{"compound": "LiSmP4O12", "space_group": "C2/c, No. 15", "method": "HSE06", "remark": "4f levels left out", "computed minimum direct band gap [eV]": 8.14}
{"compound": "Tl2AgCuSe4", "space_group": "I-4, No. 82", "method": "r2SCAN+rVV10", "mean Tl Bader volume [Å3]": 26.8, "mean Ag Bader volume [Å3]": 23.6, "mean Cu Bader volume [Å3]": 15.3, "mean Se Bader volume [Å3]": 30.7}
{"compound": "C3F", "space_group": "R-3m, No. 166", "method": "rev-vdW-DF2", "volume per atom [Å³/atom]": 6.9}
{"compound": "Ca2Mg(PO4)2·2H2O", "space_group": "P-1", "system": "H vacancy, site 2i at 0.08 0.17 0.68, in the growth that favours it most", "method": "r2SCAN with HSE06 band edges", "formation energy (E_F = E_g/2) [eV]": 0.04}
{"compound": "Sc2AgAu", "space_group": "Fm-3m, No. 225", "method": "r²SCAN", "computed VBM–CBM gap [eV]": 0.00}
{"compound": "Cr2Pt4Si", "space_group": "I4/mmm, No. 139", "method": "r²SCAN", "bulk modulus B_0 [GPa]": 196}
{"compound": "Ba2CaCuCr2F14", "space_group": "C2/c, No. 15", "method": "r2SCAN+U", "Ba root mean square displacement (1D RMSD) at 0 K [Å]": 0.039, "Ca root mean square displacement (1D RMSD) at 0 K [Å]": 0.048, "Cu root mean square displacement (1D RMSD) at 0 K [Å]": 0.043, "Cr root mean square displacement (1D RMSD) at 0 K [Å]": 0.040, "F root mean square displacement (1D RMSD) at 0 K [Å]": 0.065}
{"compound": "sodium lutetium sulfide", "space_group": "R-3m, No. 166", "system": "vacant sodium site, Δμ at the growth limit of lowest defect ΔH_f", "method": "r2SCAN with HSE06 band edges", "remark": "further charges may be stable", "formation energy (E_F = E_g/2) [eV]": 0.03}
{"compound": "YCu2InO4", "space_group": "P-3m1, No. 164", "method": "r2SCAN+SOC", "remark": "The undoped crystal's own electrons and holes change the coefficient by 10 μV/K or more up to 10¹⁸ per cm³ at 600 K and up to 10¹⁹ at 900 K, and the second set's often at heavier doping and lower temperature too. Those values, of which some even have their sign reversed, hang on the gap, and on giving electrons and holes the same relaxation time. r2SCAN usually makes a gap too narrow. HSE06 gives these bands a gap of 1.89 eV", "relaxation-time-normalized electrical conductivity of the undoped crystal at 600 K [×10¹⁸ per Ω m s]": 0.0028, "relaxation-time-normalized electrical conductivity of the undoped crystal at 900 K [×10¹⁸ per Ω m s]": 0.084}
{"compound": "BaAu2S2", "space_group": "I4_1/amd, No. 141", "method": "r2SCAN+rVV10", "mass density [g/cm^3]": 7.52, "energy above the lowest-energy combination of other phases [meV per atom]": -37, "E_coh [eV/atom]": 4.27}
{"compound": "W3Ru3Ir2", "space_group": "Pmmm", "method": "r²SCAN", "plasma frequency ω_p [eV]": 5.71, "RMS Fermi velocity [×10⁵ m/s]": 5.28, "ρ_0 × λ [×10⁻¹⁶ Ω m²]": 8.79, "lowest Drude plasma frequency [eV]": 4.93, "plasma frequency along the direction where it is highest [eV]": 6.18, "figure of merit ρλ along the optimal transport axis [×10⁻¹⁶ Ω m²]": 7.43}
{"compound": "CsLiAuSb", "space_group": "R3m, No. 160", "method": "HSE06", "computed VBM–CBM gap [eV]": 0.00}